First-principles data

When hexagonal Fe₇Ge₄ (#187) is calculated with r2SCAN meta-GGA, the electrons per atom (filled shells, Fe 3d) is 6.8, the band centre from the Fermi level (filled shells, Fe 3d) is -2.70 eV, the electrons per atom (filled shells, Ge 4s) is 1.5, the band centre from the Fermi level (filled shells, Ge 4s) is -9.65 eV, the electrons per atom (filled shells, Ge 4p) is 3.2 and the band centre from the Fermi level (filled shells, Ge 4p) is -4.18 eV.
When trigonal PtSeTe (#164) is calculated with rev-vdW-DF2, the volume is 22.8 Å³ per atom.
When triclinic CeHf₇O₁₆ (#1) is calculated with r2SCAN meta-GGA, the rms displacement at 298 K (O, a) is 0.073 Å, the rms displacement at 298 K (O, b) is 0.072 Å and the rms displacement at 298 K (O, c) is 0.072 Å.
When the trigonal Be₈C₃MgN₂ (101̄3) surface (#164) is calculated with r2SCAN meta-GGA (remark: may be polar), the surface energy is 1.66 J/m².
When trigonal Al₃Ge₂O₁₄SbSr₃ (#150) (temperature: 300 K) is calculated with r2SCAN meta-GGA, the lattice thermal conductivity (a) is 2.0 W/(m K), the lattice thermal conductivity (b) is 2.0 W/(m K) and the lattice thermal conductivity (c) is 2.8 W/(m K).
When orthorhombic B₇MoY₃ (#63) is calculated with r2SCAN meta-GGA, the plasma frequency is 1.56 eV, the rms Fermi velocity is 2.69 ×10⁵ m/s, the resistivity times mean free path is 59.4 ×10⁻¹⁶ Ω m², the lowest plasma frequency is 1.36 eV, the highest plasma frequency is 1.82 eV and the resistivity times mean free path along best axis is 44.9 ×10⁻¹⁶ Ω m².
We ran r2SCAN+rVV10 on monoclinic H₁₆N₄O₇P₂ (#15) and found that its shear modulus is 9.9 GPa, its Young's modulus is 27.6 GPa, its Poisson ratio is 0.39, its density is 1.65 g/cm³, its hydrostatic bulk modulus is 41.4 GPa and its universal anisotropy index is 0.88. Experimentally, H16N4O7P2 (C2/c) has a density of 1.61 g/cm³.
When tetragonal Al₂Ga₂Sr (#139) is calculated with r2SCAN meta-GGA, the resistivity times mean free path along worst axis is 41.3 ×10⁻¹⁶ Ω m².